Computed values

Al3As2In3Sb4 (P3m1, trigonal) / DFT (r2SCAN) / volume of the unit cell 359.6 Å³ / number of atoms in the cell 12